Calculated properties

## tetragonal ordered Mg0.5Zn0.5Se [P-4m2], temperature: 300 K
r2SCAN+rVV10 results
lattice thermal conductivity: 15 W/(m K)
isotopically pure lattice thermal conductivity: 16 W/(m K)
lattice thermal conductivity in 100 nm grains: 7.6 W/(m K)
lattice thermal diffusivity: 9.6 mm²/s
isochoric heat capacity: 1.59 MJ/(m³ K)
heat capacity weighted anharmonic linewidth percent of frequency: 0.74

## alpha-tricalcium dinitride, temperature: 600 K
r2SCAN meta-GGA results
lattice thermal conductivity: 3.3 W/(m K)
isotopically pure lattice thermal conductivity: 3.6 W/(m K)
lattice thermal conductivity in 100 nm grains: 2.7 W/(m K)
isochoric heat capacity: 2.15 MJ/(m³ K)
heat capacity weighted anharmonic linewidth percent of frequency: 5.1

## monoclinic Nb2O8TiZn [P2], temperature: 300 K
r2SCAN meta-GGA results
lattice thermal conductivity: 3.3 W/(m K)
isotopically pure lattice thermal conductivity: 3.3 W/(m K)
lattice thermal conductivity in 100 nm grains: 2.7 W/(m K)
lattice thermal diffusivity: 1.2 mm²/s
isochoric heat capacity: 2.84 MJ/(m³ K)
heat capacity weighted anharmonic linewidth percent of frequency: 3.9

## SnVO(PO4) [P-1], at 600 K
r2SCAN+U results
lattice thermal conductivity: 1.5 W/(m K)
isotopically pure lattice thermal conductivity: 1.5 W/(m K)
lattice thermal conductivity in 100 nm grains: 1.4 W/(m K)
lattice thermal diffusivity: 0.52 mm²/s
isochoric heat capacity: 2.91 MJ/(m³ K)
heat capacity weighted anharmonic linewidth percent of frequency: 6.0

## olivine iron thiogermanate, temperature: 300 K
r2SCAN meta-GGA results
lattice thermal conductivity: 2.3 W/(m K)
isotopically pure lattice thermal conductivity: 2.4 W/(m K)
lattice thermal conductivity in 100 nm grains: 1.8 W/(m K)
lattice thermal diffusivity: 1.2 mm²/s
isochoric heat capacity: 2.01 MJ/(m³ K)
heat capacity weighted anharmonic linewidth percent of frequency: 2.8

## rhombohedral europium oxide fluoride, temperature: 600 K
r2SCAN meta-GGA results
lattice thermal conductivity: 4.0 W/(m K)
isotopically pure lattice thermal conductivity: 4.1 W/(m K)
lattice thermal conductivity in 100 nm grains: 3.1 W/(m K)
lattice thermal diffusivity: 1.4 mm²/s
isochoric heat capacity: 2.84 MJ/(m³ K)
heat capacity weighted anharmonic linewidth percent of frequency: 4.6

## C14 Co2Ta [P63/mmc], temperature: 600 K
r2SCAN meta-GGA results
remark: metallic, and in good metals electrons carry most of the heat; the lattice part leaves out scattering by electrons, so may be too high
lattice thermal conductivity: 3.9 W/(m K)
isotopically pure lattice thermal conductivity: 3.9 W/(m K)
lattice thermal conductivity in 100 nm grains: 3.1 W/(m K)
lattice thermal diffusivity: 1.2 mm²/s
isochoric heat capacity: 3.18 MJ/(m³ K)
heat capacity weighted anharmonic linewidth percent of frequency: 1.9

## rhombohedral BiMg2O6Y [R3], temperature: 300 K
r2SCAN meta-GGA results
lattice thermal conductivity: 7.7 W/(m K)
isotopically pure lattice thermal conductivity: 7.7 W/(m K)
lattice thermal conductivity in 100 nm grains: 4.5 W/(m K)
lattice thermal diffusivity: 2.9 mm²/s
isochoric heat capacity: 2.65 MJ/(m³ K)
heat capacity weighted anharmonic linewidth percent of frequency: 1.5

## MgRuO4 [P21/c], at 600 K
r2SCAN meta-GGA results
lattice thermal conductivity (a): 3.3 W/(m K)
lattice thermal conductivity (b): 4.3 W/(m K)
lattice thermal conductivity (c): 5.5 W/(m K)

## beta-cobalt tetraborate, temperature: 300 K
r2SCAN+U results
lattice thermal conductivity (a): 20 W/(m K)
lattice thermal conductivity (b): 22 W/(m K)
lattice thermal conductivity (c): 24 W/(m K)

## orthorhombic praseodymium indate (PrInO3) [Pnma], temperature: 300 K
r2SCAN meta-GGA results
lattice thermal conductivity (a): 4.0 W/(m K)
lattice thermal conductivity (b): 3.6 W/(m K)
lattice thermal conductivity (c): 4.0 W/(m K)

## monoclinic Cu2HgS3SeSi [Cm], temperature: 300 K
r2SCAN meta-GGA results
lattice thermal conductivity: 1.3 W/(m K)
isotopically pure lattice thermal conductivity: 1.3 W/(m K)
lattice thermal conductivity in 100 nm grains: 0.86 W/(m K)
lattice thermal diffusivity: 0.68 mm²/s
isochoric heat capacity: 1.87 MJ/(m³ K)
heat capacity weighted anharmonic linewidth percent of frequency: 4.2

## rhombohedral CrF6Ga [R-3], temperature: 300 K
r2SCAN+U results
lattice thermal conductivity (a): 11 W/(m K)
lattice thermal conductivity (b): 11 W/(m K)
lattice thermal conductivity (c): 18 W/(m K)

## monoclinic F8SbY [P21/m], temperature: 300 K
r2SCAN meta-GGA results
lattice thermal conductivity (a): 1.1 W/(m K)
lattice thermal conductivity (b): 1.9 W/(m K)
lattice thermal conductivity (c): 1.2 W/(m K)

## NiTi2O5 [Cmcm], at 600 K
r2SCAN+U results
lattice thermal conductivity (a): 5.0 W/(m K)
lattice thermal conductivity (b): 4.5 W/(m K)
lattice thermal conductivity (c): 4.4 W/(m K)

## monoclinic gallium orthotantalate (GaTaO4) [C2/m], temperature: 300 K
r2SCAN meta-GGA results
lattice thermal conductivity (a): 6.2 W/(m K)
lattice thermal conductivity (b): 8.4 W/(m K)
lattice thermal conductivity (c): 7.1 W/(m K)

## cubic AlFeIrZr [F-43m], temperature: 600 K
r2SCAN meta-GGA results
lattice thermal conductivity: 7.5 W/(m K)
isotopically pure lattice thermal conductivity: 7.6 W/(m K)
lattice thermal conductivity in 100 nm grains: 5.4 W/(m K)
lattice thermal diffusivity: 2.7 mm²/s
isochoric heat capacity: 2.74 MJ/(m³ K)
heat capacity weighted anharmonic linewidth percent of frequency: 0.97

## ZnSnTeO6 [P321], at 300 K
r2SCAN meta-GGA results
lattice thermal conductivity: 5.5 W/(m K)
isotopically pure lattice thermal conductivity: 5.6 W/(m K)
lattice thermal conductivity in 100 nm grains: 3.4 W/(m K)
lattice thermal diffusivity: 2.1 mm²/s
isochoric heat capacity: 2.64 MJ/(m³ K)
heat capacity weighted anharmonic linewidth percent of frequency: 1.5

## monoclinic Cs4O4Ru [C2/m], temperature: 300 K
r2SCAN+rVV10 results
lattice thermal conductivity: 0.92 W/(m K)
isotopically pure lattice thermal conductivity: 0.92 W/(m K)
lattice thermal conductivity in 100 nm grains: 0.80 W/(m K)
lattice thermal diffusivity: 0.59 mm²/s
isochoric heat capacity: 1.55 MJ/(m³ K)
heat capacity weighted anharmonic linewidth percent of frequency: 5.9

## calcite-type manganous carbonate, temperature: 600 K
r2SCAN+U results
lattice thermal conductivity: 3.4 W/(m K)
isotopically pure lattice thermal conductivity: 3.4 W/(m K)
lattice thermal conductivity in 100 nm grains: 3.0 W/(m K)
lattice thermal diffusivity: 1.0 mm²/s
isochoric heat capacity: 3.32 MJ/(m³ K)
heat capacity weighted anharmonic linewidth percent of frequency: 3.8

## K2NaAlO3 [Cmme], at 300 K
r2SCAN meta-GGA results
lattice thermal conductivity: 3.7 W/(m K)
isotopically pure lattice thermal conductivity: 3.7 W/(m K)
lattice thermal conductivity in 100 nm grains: 2.9 W/(m K)
lattice thermal diffusivity: 1.7 mm²/s
isochoric heat capacity: 2.22 MJ/(m³ K)
heat capacity weighted anharmonic linewidth percent of frequency: 3.2

## wurtzite boron monophosphide, temperature: 600 K
r2SCAN meta-GGA results
lattice thermal conductivity: 160 W/(m K)
isotopically pure lattice thermal conductivity: 160 W/(m K)
lattice thermal conductivity in 100 nm grains: 62 W/(m K)
lattice thermal diffusivity: 52 mm²/s
isochoric heat capacity: 3.03 MJ/(m³ K)
heat capacity weighted anharmonic linewidth percent of frequency: 0.41

## Bi2MoO6 [Pca21], at 300 K
r2SCAN meta-GGA results
lattice thermal conductivity: 1.7 W/(m K)
isotopically pure lattice thermal conductivity: 1.7 W/(m K)
lattice thermal conductivity in 100 nm grains: 1.5 W/(m K)
lattice thermal diffusivity: 0.70 mm²/s
isochoric heat capacity: 2.36 MJ/(m³ K)
heat capacity weighted anharmonic linewidth percent of frequency: 4.5

## AgAlSiTe4 [I-4], at 600 K
r2SCAN+rVV10 results
lattice thermal conductivity (a): 1.2 W/(m K)
lattice thermal conductivity (b): 1.2 W/(m K)
lattice thermal conductivity (c): 1.2 W/(m K)